Compound	Symmetry	Functional	Nb 4d partial density of states at the Fermi level per eV per Nb atom	Zn 3d partial density of states at the Fermi level per eV per Zn atom
NbZn<sub>7</sub>	Fm-3m	DFT-r2SCAN	1.00	0.009